First-principles data

According to MACE-MPA-0 (machine-learned potential), Mg₃Nb₂O₈ (#12) (-4.5% strain applied along the [001] axis) has a frequency of the lowest Γ-point optical mode (negative values denote imaginary frequencies) of 111.1 cm^-1.
According to DFT (PBEsol), Ag₂ZnPbSe₄ (#82) has a frequency of the lowest Γ-point optical mode (negative values denote imaginary frequencies) of 27.49 cm^-1, a mean phonon thermal conductivity κ_ph at a temperature of 300 K of 1.201 W/m·K, a 300 K lattice thermal conductivity (LTC) transverse to the c axis of 1.238 W/m·K, a κ_ph ∥ c at 300 K of 1.127 W/m·K and a directionally averaged lattice thermal conductivity at 300 K without isotope scattering of 1.203 W/m·K.
According to r2SCAN meta-GGA, CoNi₂Cu (#123) has a frequency of the lowest Γ-point optical mode (negative values denote imaginary frequencies) of 150.0 cm^-1.
According to SevenNet-l3i5 (machine-learned potential), Sc₄SiO₈ (#12) has a frequency of the lowest Γ-point optical mode (negative values denote imaginary frequencies) of -201.5 cm^-1.
At the DFT (PBEsol) level, SrCaAgP (F-43m) shows a frequency of the lowest Γ-point optical mode (negative values denote imaginary frequencies) of 90.85 cm^-1.
At the MACE-MPA-0 (machine-learned potential) level, GeSnSSe (#8) shows a frequency of the lowest Γ-point optical mode (negative values denote imaginary frequencies) of 51.55 cm^-1.
At the DFT (PBEsol) level, B19 TiAu (#51) (under biaxial strain of +1.5% in the (001) plane, other dimensions fixed) shows a frequency of the lowest Γ-point optical mode (negative values denote imaginary frequencies) of 71.99 cm^-1.
According to PET-OMat-S (machine-learned potential), CaLaAg4 (Imm2) has a frequency of the lowest Γ-point optical mode (negative values denote imaginary frequencies) of 56.96 cm^-1.
According to HSE06 hybrid DFT, TaTi₂W₃ (#38) has a frequency of the lowest Γ-point optical mode (negative values denote imaginary frequencies) of 125.5 cm^-1.
At the DFT (PBEsol) level, ordered HgS₀.₂₅Se₀.₇₅ (#160) shows a frequency of the lowest Γ-point optical mode (negative values denote imaginary frequencies) of 18.48 cm^-1, a mean phonon thermal conductivity κ_ph at a temperature of 300 K of 0.915 W/m·K, a 300 K lattice thermal conductivity (LTC) transverse to the c axis of 0.977 W/m·K and a directionally averaged lattice thermal conductivity at 300 K without isotope scattering of 0.918 W/m·K.
According to r2SCAN+D3(BJ), ZrTe₂ (#166) (P = 3 GPa) has a frequency of the lowest Γ-point optical mode (negative values denote imaginary frequencies) of 105.2 cm^-1.
According to HSE06 hybrid DFT, Au₂SnSb (#166) has a frequency of the lowest Γ-point optical mode (negative values denote imaginary frequencies) of 79.77 cm^-1.